| Crystal | Symmetry | Method | Remark | Result |
|---|---|---|---|---|
| Ag3AuZn | C2/m | DFT-r2SCAN | - | energy above hull 22 meV/atom; cohesive energy 2.78 eV/atom; states at Fermi level 0.25 per eV per atom; unenhanced Sommerfeld coefficient 3.00 mJ/(mol K²); density 11.66 g/cm³; formation energy with spin-orbit coupling -0.080 eV/atom |
| Co2Pt2V | Cmcm | DFT-r2SCAN | - | energy above hull 57 meV/atom; cohesive energy 5.41 eV/atom; states at Fermi level 0.63 per eV per atom; unenhanced Sommerfeld coefficient 7.45 mJ/(mol K²); density 14.07 g/cm³; formation energy with spin-orbit coupling -0.306 eV/atom |
| BiHf8 | I4/mmm | DFT-r2SCAN | - | energy above hull 22 meV/atom; cohesive energy 5.96 eV/atom; states at Fermi level 0.80 per eV per atom; unenhanced Sommerfeld coefficient 16.92 mJ/(mol K²); density 13.36 g/cm³; formation energy with spin-orbit coupling -0.037 eV/atom |
| IrMoRh4 | Cmmm | DFT-r2SCAN | - | energy above hull 7 meV/atom; cohesive energy 5.96 eV/atom; states at Fermi level 0.77 per eV per atom; unenhanced Sommerfeld coefficient 10.92 mJ/(mol K²); density 13.78 g/cm³; formation energy with spin-orbit coupling -0.206 eV/atom |
| Al3Ni3ScZr2 | Amm2 | DFT-r2SCAN | - | energy above hull 0.0 meV/atom; cohesive energy 5.13 eV/atom; states at Fermi level 0.48 per eV per atom; unenhanced Sommerfeld coefficient 10.17 mJ/(mol K²); density 5.66 g/cm³ |
| BTe4Y5 | I4 | r²SCAN+rVV10 | - | energy above hull 37 meV/atom; cohesive energy 5.18 eV/atom; states at Fermi level 0.40 per eV per atom; unenhanced Sommerfeld coefficient 9.3 mJ/(mol K²); density 5.88 g/cm³; formation energy with spin-orbit coupling -1.368 eV/atom |
| Cu4Ga4La3 | Immm | DFT-r2SCAN | - | energy above hull 35 meV/atom; cohesive energy 4.00 eV/atom; states at Fermi level 0.80 per eV per atom; unenhanced Sommerfeld coefficient 20.6 mJ/(mol K²); density 6.92 g/cm³ |
| Y6NiZn5 | Cmmm | DFT-r2SCAN | - | energy above hull 12 meV/atom; cohesive energy 3.43 eV/atom; states at Fermi level 0.72 per eV per atom; unenhanced Sommerfeld coefficient 20.3 mJ/(mol K²); density 5.78 g/cm³ |
| Mn2NbTi6 | C2/m | DFT-r2SCAN | - | energy above hull 28 meV/atom; cohesive energy 4.58 eV/atom; states at Fermi level 1.05 per eV per atom; unenhanced Sommerfeld coefficient 22.23 mJ/(mol K²); density 5.84 g/cm³ |
| La2Mn2O7Sr | I4/mmm | r²SCAN+U | - | energy above hull 5 meV/atom; states at Fermi level 0.08 per eV per atom; unenhanced Sommerfeld coefficient 2.3 mJ/(mol K²); density 6.24 g/cm³ |
| Ag2Al3Ca2 | C2/m | DFT-r2SCAN | - | energy above hull 50 meV/atom; cohesive energy 3.24 eV/atom; states at Fermi level 0.43 per eV per atom; unenhanced Sommerfeld coefficient 7.07 mJ/(mol K²); density 4.19 g/cm³ |
| CuGa2Ir2NiTi2 | P-4m2 | DFT-r2SCAN | - | energy above hull 58 meV/atom; cohesive energy 5.36 eV/atom; states at Fermi level 0.43 per eV per atom; unenhanced Sommerfeld coefficient 8.16 mJ/(mol K²); density 11.18 g/cm³; formation energy with spin-orbit coupling -0.620 eV/atom |
| Ir4Si10Tm5 | P4/mbm | DFT-r2SCAN | 4f levels left out | energy above hull 6 meV/atom; states at Fermi level 0.34 per eV per atom; unenhanced Sommerfeld coefficient 15.4 mJ/(mol K²); density 9.54 g/cm³; formation energy with spin-orbit coupling -0.949 eV/atom |
| CuMg | Pm-3m | DFT-r2SCAN | - | energy above hull 50 meV/atom; cohesive energy 2.86 eV/atom; states at Fermi level 0.28 per eV per atom; unenhanced Sommerfeld coefficient 1.32 mJ/(mol K²); density 4.81 g/cm³ |
| AlGe3Ni4Sc2 | P-4m2 | DFT-r2SCAN | - | energy above hull 76 meV/atom; cohesive energy 4.83 eV/atom; states at Fermi level 0.53 per eV per atom; unenhanced Sommerfeld coefficient 12.5 mJ/(mol K²); density 6.44 g/cm³ |
| BIr2Zn | Cmcm | DFT-r2SCAN | - | energy above hull 5 meV/atom; cohesive energy 5.78 eV/atom; states at Fermi level 0.32 per eV per atom; unenhanced Sommerfeld coefficient 3.00 mJ/(mol K²); density 15.72 g/cm³; formation energy with spin-orbit coupling -0.287 eV/atom |